Simulation summary

## C8H10O4 (P-1)
r²SCAN+rVV10 shifted to the HSE06 gap results
calculated optical absorption onset relative to Eg: 0.01 eV
lowest photon energy with direct absorption coefficient α_dir ≥ 10 μm⁻¹: 3.46 eV
direct absorption coefficient at 589 nm: 0.00 per μm
limiting efficiency of a 0.5-micrometre-thick solar cell based on the direct absorption spectrum: 1.6 %

## SrHfV2O8 (C2/m), uniaxial [001] strain of -1.5%
rSCAN results
calculated band-gap energy: 3.4 eV

## Ti12PtIn3 (P4/mmm)
r2SCAN meta-GGA results
total spin moment (SOC included): 16.51 μB per formula unit

## ZrPtGa (P-62c)
r2SCAN meta-GGA results
Ga 4p PDOS per atom integrated over occupied states: 2.4
barycentre of the filled part of the Ga 4p band referenced to the Fermi energy: -3.22 eV

## Zr2NbSn (P4/mmm)
r2SCAN meta-GGA results
volume: 21 A^3/atom

## Y2SiAlC (P4/mmm), cell parameters taken from Y2GaAlC
r2SCAN meta-GGA results
calculated band-gap energy: 0.0 eV

## As4SeS2 (R-3m)
r²SCAN+rVV10 results
crystal density: 4.82 g/cc
energy above the lowest-energy combination of other phases: 90 meV/atom
energy of cohesion: 3.05 eV atom⁻¹
electronic DOS g(EF): 0.02 per eV per atom

## Ta2Cr3Ga (R-3m)
r2SCAN meta-GGA results
⟨V_Bader⟩(Ta): 15.8 Å3
⟨V_Bader⟩(Cr): 12.5 Å3
⟨V_Bader⟩(Ga): 14.3 Å3

## Ag2In2Se3S (C2), strontium replacing silver (Sr_{Ag}), growth conditions giving the lowest defect formation energy
r²SCAN+rVV10 with HSE06 band edges results
formation energy (EF = Eg/2): 1.13 eV

## Rb2LiCoF6 (Immm)
HSE06 hybrid DFT results
calculated direct band gap: 4.06 eV

## scheelite strontium tungstate (I41/a)
r2SCAN meta-GGA results
specific heat c at room temperature: 0.345 J g⁻¹ K⁻¹

## Sr3Fe2SnSe9 (P-3m1)
DFT (PBEsol) results
magnetic moment per atom: 0.3 μB per atom

## KAgInCl6 (100) (C2), 10.4 Å thick
DFT (PBEsol) results
DOS within ~0.2 eV of EF: 0.556 states/eV per atom

## amorphous Zr16.3Si10.1Y8.3O65.3
r²SCAN+rVV10 results
remark: a learned potential made the glass; this method failed its lab check; its conductivities tend to be low
κAF(100 K): 0.437 W/mK
κAF(150 K): 0.602 W/mK
κAF(200 K): 0.717 W/mK
κAF(250 K): 0.797 W/mK
κAF(400 K): 0.928 W/mK
κAF(500 K): 0.970 W/mK

## strontium disulfide (SrS2) (I4/mcm), chlorine replacing sulfur (Cl_{S})
HSE06 hybrid DFT results
ε(+/-) − Ev: 0.71 eV
Ec − ε(+/-): 1.64 eV

## BaCaSbF7 (P21/c)
r2SCAN meta-GGA results
rms atomic displacement of barium per Cartesian direction at 0 K: 0.042 Å
rms atomic displacement of calcium per Cartesian direction at 0 K: 0.050 Å
rms atomic displacement of antimony per Cartesian direction at 0 K: 0.038 Å
rms atomic displacement of fluorine per Cartesian direction at 0 K: 0.071 Å

## Pnma InSbS3(001) on P4mm BaTiO3(210)
r²SCAN+rVV10 results
work per unit area to separate the interface into two free surfaces: 0.640 J/m^2
minimum atom–atom distance between film and substrate: 1.96 Å
interface dipole: 1.58 eV

## Nb2CoPd9 (I4/mmm), double counting: fixed, bands: r2scan, kelvin: 600
r²SCAN+DMFT at 600 K with a fixed double counting results
share of the density of states projected onto magnetic ions at the poorer gap edge in dynamical mean-field theory (0 if there is no gap or a wide band sets it): 0.00 %

## YbAg2P2 (P-3m1)
MACE-MPA-0 (machine-learned potential) results
formation energy: -0.3 eV atom⁻¹

## hexagonal C (0001) on orthorhombic AgCd2GaS4 (100)
r²SCAN+rVV10 results
remark: this method failed a lab check: work of separation
work per unit area to separate the interface into two free surfaces: 0.24 J/m^2

## Ta4MoC4 (I4/m)
r²SCAN, quasi-harmonic to first order results
mean linear thermal expansion coefficient at room temperature from r2SCAN: 5.0 10⁻⁶/K
linear thermal expansivity α averaged from 300 K to 1000 K using the r2SCAN meta-GGA: 6.0 10⁻⁶/K
average Grüneisen parameter at room temperature (r2SCAN): 1.63
isochoric temperature derivative of pressure at room temperature from r2SCAN: 4.26 MPa/K

## chalcopyrite magnesium silicon phosphide (I-42d)
r2SCAN meta-GGA results
lattice parameter along the a axis: 5.713 Å
unit-cell edge length c: 10.18 Å
crystal density: 2.284 g/cc
mean nearest-neighbour (NN) spacing: 2.323 Å
distance from phosphorus to the closest atom in its first coordination shell: 2.250 Å
longest P–X distance (X = first-shell neighbor): 2.250 Å
lab value: a = 5.718 Å (chalcopyrite, 298 K), density = 2.296 g/cm³ (chalcopyrite, X-ray)

## Fe8Co (I4/mmm)
EAM (force field) results
elastic stiffness constant C44: 119.9 GPa
polycrystalline Poisson's ratio ν (Hill average): 0.305
polycrystalline longitudinal sound velocity: 5.883 km/s
transverse acoustic velocity vT in polycrystalline form: 3.118 km/s
elastic-constant Debye temperature TD: 457.6 K

## ZnV2Te2O10 (P-1)
r2SCAN meta-GGA results
energy above the convex hull: 0.0 meV/atom
energy of cohesion: 4.75 eV atom⁻¹
crystal density: 5.35 g/cc
formation energy per atom including spin-orbit coupling: -1.821 eV atom⁻¹

## Cd2HfZrN4 (P2/m)
HISS+SOC results
calculated direct gap Eg,dir: 3.785 eV
arithmetic mean of the Voigt and Reuss shear moduli: 81.29 GPa
polycrystalline Young's modulus (Hill): 215.5 GPa
polycrystalline Poisson's ratio ν (Hill average): 0.326
polycrystalline longitudinal sound velocity: 5.878 km/s
transverse acoustic velocity vT in polycrystalline form: 2.989 km/s

## HfZr2Ni4As4 (Pm)
r2SCAN meta-GGA results
G: 68.2 GPa
Young's modulus E: 177 GPa
Poisson's ratio σ: 0.30
crystal density: 8.44 g/cc
B: 145 GPa
elastic anisotropy index Aᵁ: 0.12

## chalcopyrite BeSnP2
r2SCAN meta-GGA results
average second-order on-site IFC of Be atoms: 130 N/m
average second-order on-site IFC of Sn atoms: 201 N/m
average second-order on-site IFC of P atoms: 184 N/m

## CaMgF4 (P4/nbm)
r2SCAN meta-GGA results
formation energy: -4.0 eV atom⁻¹

## Ba2MnZn2As2O2 (I4/mmm), neutral vacancy on the arsenic sublattice (V_{As}), 36-atom supercell
DFT (PBEsol) results
remark: doubtful
DOS spin polarization near EF: -28.85 %

## Mg3Zn4Se7 (R3)
PET-OMat-S (machine-learned potential) results
lowest zone-centre optic mode frequency (negative when imaginary): 67.85 1/cm

## HgCd2Cl6 (C2/m)
HSE06 hybrid DFT results
calculated direct band gap: 4.02 eV
calculated energy gap including spin-orbit interaction: 3.76 eV
calculated SOC-corrected minimum direct gap: 3.99 eV

## Fm-3m ZrC(100) on Fm-3m CaO(100), fit 2
r²SCAN+rVV10 results
remark: this method failed a lab check: work of separation
work per unit area to separate the interface into two free surfaces: 0.597 J/m^2